Au$_2$In$_3$Sb (gold indium antimonide) [R3m, rhombohedral]
functional: PBEsol
unit-cell volume (hexagonal axes, Z = 3): 430.9 Å³
volume per atom: 23.94 Å³

In$_3$NbS$_6$ (indium niobium sulfide) [C2/m, monoclinic]
functional: r2SCAN+rVV10
unit-cell volume: 449.4 Å³
number of formula units Z: 2

marcasite iron ditelluride
functional: revTPSS
unit-cell volume (6 atoms): 122.9 Å³

ZrFe$_5$Si$_3$ (zirconium iron silicide) [P6$_3$/m, hexagonal]
functional: r2SCAN
unit-cell volume: 703.6 Å³
number of formula units Z: 6

Cd-Nb compound Cd$_2$Nb [Fddd, orthorhombic]
functional: PET-OMat-S (machine-learned potential)
unit-cell volume: 1059 Å³
number of atoms in the cell: 48
volume per atom: 22.06 Å³

hcp platinum
functional: r2SCAN
unit-cell volume: 30.82 Å³
number of atoms in the cell: 2
volume per atom: 15.41 Å³

Al$_2$Cu$_4$GaInO$_8$ [C2/m, monoclinic]
functional: SevenNet-l3i5 (machine-learned potential)
unit-cell volume: 366.7 Å³
number of formula units Z: 2

chalcopyrite zinc silicon phosphide [I$\bar{4}$2d, tetragonal]
functional: r2SCAN
unit-cell volume (16 atoms): 301.8 Å³

Pt-Pd-Pb compound PtPdPb$_4$ [P4/mmm, tetragonal]
functional: SOGGA
unit-cell volume (6 atoms): 147.7 Å³

Ti$_3$C$_2$ (titanium carbide) [Immm, orthorhombic]
functional: r2SCAN
unit-cell volume (10 atoms): 121.3 Å³
volume per atom: 12.13 Å³

Zr-Nb-Ga compound ZrNbGa$_4$ [P6/mmm, hexagonal]
functional: PBEsol
unit-cell volume: 98.25 Å³
number of formula units Z: 1
volume per atom: 16.38 Å³

CdGe$_2$SnTe$_2$ [R3m, rhombohedral]
functional: PBE+D3(BJ)
unit-cell volume (hexagonal axes, Z = 3): 541.9 Å³

Al$_2$CaGe$_2$O$_8$ [P$\bar{3}$, trigonal]
functional: r2SCAN+D3(BJ)-ATM
unit-cell volume: 176.5 Å³
number of atoms in the cell: 13

Al$_2$MgN$_4$Pb$_4$TaZr$_7$ [Pm, monoclinic]
functional: r2SCAN
unit-cell volume: 359.1 Å³
number of atoms in the cell: 19
volume per atom: 18.90 Å³

ordered PdSi$_{0.25}$Ge$_{0.75}$ [I4mm, tetragonal]
functional: MACE-MPA-0 (machine-learned potential)
unit-cell volume: 248.0 Å³
number of atoms in the cell: 16

spinel hafnium(IV) nitride
functional: PBEsol
unit-cell volume: 730.1 Å³
number of atoms in the cell: 56

Al$_3$B$_4$O$_{12}$Tl [R32, rhombohedral]
functional: r2SCAN
unit-cell volume (hexagonal axes, 60 atoms): 537.6 Å³
volume per atom: 8.960 Å³

Co2FeO4 [Imma]
functional: r2SCAN
unit-cell volume (Z = 4): 274.4 Å³

Co-Ti compound CoTi$_2$ [Fm$\bar{3}$m, cubic]
functional: PBEsol
unit-cell volume (12 atoms): 186.5 Å³
volume per atom: 15.54 Å³

wurtzite cadmium selenide
functional: HSEsol
unit-cell volume (4 atoms): 111.9 Å³

FeVF$_6$ (iron vanadium fluoride) [P2$_1$/c, monoclinic]
functional: r2SCAN+U
unit-cell volume (Z = 2): 201.6 Å³

ordered Ge$_{0.2}$Si$_{0.8}$ [I4$_1$/amd, tetragonal]
functional: MACE-MPA-0 (machine-learned potential)
unit-cell volume: 418.7 Å³
number of atoms in the cell: 20
volume per atom: 20.93 Å³

NbReNi2B2 [Pmc21]
functional: PBE
unit-cell volume: 126.8 Å³
number of atoms in the cell: 12

ordered Hf$_{0.5}$Ti$_{0.5}$Se$_2$ [C2/m, monoclinic]
functional: rev-vdW-DF2
unit-cell volume: 278.3 Å³
number of atoms in the cell: 12

Ge3N4 [I-43d]
functional: PBE
unit-cell volume (28 atoms): 332.3 Å³

GeSSe$_5$Sn$_2$ [P3m1, trigonal]
functional: rVV10
unit-cell volume: 226.8 Å³
number of atoms in the cell: 9

Fe-Co compound Fe$_9$Co$_7$ [Pm$\bar{3}$m, cubic]
functional: r2SCAN
unit-cell volume (16 atoms): 183.0 Å³

Ca-Ni-Rh compound Ca$_2$Ni$_2$Rh [Immm, orthorhombic]
functional: r2SCAN
unit-cell volume: 183.3 Å³
number of formula units Z: 2
volume per atom: 18.33 Å³

AsGeRu$_2$Sr [I4mm, tetragonal]
functional: LDA
unit-cell volume (Z = 2): 182.6 Å³
volume per atom: 18.26 Å³

KZnAs (potassium zinc arsenide) [P6$_3$/mmc, hexagonal]
functional: r2SCAN+rVV10
unit-cell volume (6 atoms): 154.1 Å³

Ta-Mn compound Ta$_4$Mn [I4/m, tetragonal]
functional: PBEsol
unit-cell volume: 162.1 Å³
number of formula units Z: 2

Ru-Rh-Zn-Sn compound RuRhZnSn [F$\bar{4}$3m, cubic]
functional: r2SCAN
unit-cell volume: 237.8 Å³
number of atoms in the cell: 16